Computed values

TlFe<sub>2</sub>S<sub>3</sub> (P2<sub>1</sub>/m) by r2SCAN + SOC => MAE/V 0.11 MJ/m³, MAE 0.048 meV per magnetic atom